We ran GW (G0W0 from r2SCAN) on Ti4SrO8 (P-1) and found that its quasi-particle pole strength at the valence band top is 0.62 and its Z factor at the conduction band edge is 0.69.

We ran GW (G0W0 from r2SCAN) on VNiO3 (P-1) and found that its quasi-particle pole strength at the valence band top is 0.66 and its Z factor at the conduction band edge is 0.66.

We ran GW (G0W0 from r2SCAN) on V2NiTe2O10 (P-1) and found that its quasi-particle pole strength at the valence band top is 0.70 and its Z factor at the conduction band edge is 0.70.

We ran GW (G0W0 from r2SCAN) on ordered Cd0.25Zn0.75O (Pmn2_1) and found that its quasi-particle pole strength at the valence band top is 0.73 and its Z factor at the conduction band edge is 0.80.

When La2SiO5 (C2/c) is calculated with GW (G0W0 from r2SCAN), the quasi-particle pole strength at the valence band top is 0.77 and the Z factor at the conduction band edge is 0.83.